Tl2Se3 (space group P21/c)
functional: optB86b-vdW
cell volume: 592.6 Å³
number of formula units Z: 4

In2ZnCu2Se5 (space group Cm)
functional: HSE06 hybrid DFT
cell volume (20 atoms): 491.0 Å³

spinel Al2CdO4
functional: r2SCAN meta-GGA
cell volume: 587.4 Å³
number of formula units Z: 8
volume per atom: 10.49 Å³

ReScLi2N4 (space group I212121)
functional: r2SCAN meta-GGA
cell volume: 415.0 Å³
number of atoms in the cell: 32

Fe2Nb5Ta (space group I4/mmm)
functional: DFT (PBEsol)
cell volume: 252.3 Å³
number of formula units Z: 2

In3CuAs2Se2 (space group P-4m2)
functional: r2SCAN+rVV10
cell volume (Z = 1): 209.3 Å³
volume per atom: 26.16 Å³

Zn5MgO6 (space group P31m)
functional: DFT (PBEsol)
cell volume: 141.5 Å³
number of atoms in the cell: 12

Nd2MgO4 (space group Pnma)
functional: r2SCAN meta-GGA
cell volume: 399.8 Å³
number of atoms in the cell: 28
volume per atom: 14.28 Å³

CdBr2 (space group C2/m)
functional: HSE06+D3
cell volume (12 atoms): 359.9 Å³
volume per atom: 29.99 Å³

Ga2NbTa2 (space group P4/mbm)
functional: r2SCAN meta-GGA
cell volume: 165.4 Å³
number of atoms in the cell: 10

Ba2In2Si3O10S (space group Pca21)
functional: r2SCAN meta-GGA
cell volume (Z = 4): 1081 Å³

IrRhCo (space group Imm2)
functional: r2SCAN meta-GGA
cell volume (Z = 2): 78.30 Å³

ReTa8 (space group I4/mmm)
functional: HSE12s
cell volume: 317.5 Å³
number of atoms in the cell: 18

Sn2O5S (space group C2/m)
functional: r2SCAN meta-GGA
cell volume (Z = 4): 470.4 Å³

Ga3Ru2 (space group I4/mmm)
functional: optB88-vdW
cell volume (Z = 2): 145.1 Å³
volume per atom: 14.51 Å³

Nb2TlO5 (space group Pnma)
functional: r2SCAN meta-GGA
cell volume: 488.3 Å³
number of atoms in the cell: 32